First-principles data

SrZrF6 (Fm-3m, No. 225) / HSE06 / theoretical direct band gap: 9.323 eV
α-BBO (BaB2O4) / r2SCAN / electron effective mass m*: 0.61 mₑ